| compound | symmetry | case | method | remark | result |
|---|---|---|---|---|---|
| Mg4HgS2Se3 | R3m | - | PET-OMAD-S (machine-learned potential) | without LO-TO splitting | maximum zone-center phonon frequency (no LO-TO splitting) 369 1/cm |
| LiSrP3O9 | P-1 | (010) facet, O-terminated, with O, O and P beneath, from the bulk band edges | HSE06 | - | surface ionization potential 9.55 eV |
| KBiP2Se6 | P2_1 | - | r²SCAN | signs depend on the cell's orientation | second-order non-linear optical coefficient d22 70.9 pm/V; second-order non-linear optical coefficient d16 7.52 pm/V; second-order non-linear optical coefficient d14 -5.49 pm/V; second-order non-linear optical coefficient d23 -4.33 pm/V |
| Gd3WO6Cl3 | P6_3/m | T/K = 300 | r²SCAN | - | median vg (heat carriers, lowest-κ direction) 1.7 km/s; median lifetime of phonons carrying heat along the worst-conducting direction 9.3 ps |
| BaB2Se4 | Cc | - | r2SCAN+rVV10 and r2SCAN | signs depend on the cell's orientation | piezoelectric constant e11 -0.05 C m⁻²; piezoelectric constant e12 -0.28 C m⁻²; piezoelectric constant e13 0.00 C m⁻²; piezoelectric constant e15 0.20 C m⁻²; piezoelectric constant e24 -0.07 C m⁻²; piezoelectric constant e26 -0.26 C m⁻² |
| Y2Ru3Ga | P63/mmc | - | r²SCAN | - | imaginary part of the interband dielectric function at 0.5 eV 81; imaginary part of the interband dielectric function at 0.75 eV 58; imaginary part of the interband dielectric function at 1 eV 49; imaginary part of the interband dielectric function at 1.25 eV 41; imaginary part of the interband dielectric function at 1.5 eV 34; imaginary part of the interband dielectric function at 2 eV 24 |
| Sc3InAl2N6 | P-3m1 | - | LDA | - | hole effective mass mh* harmonically averaged over directions 0.651 m₀ |
| monoclinic Ta2O5(100) with a hexagonal BaNiO3(10-10) overlayer | - | - | r2SCAN+rVV10 | - | work of separation per unit area 0.957 J/m2; minimum distance across the interface d_min 2.23 Å; interface dipole potential step ΔV -2.92 eV |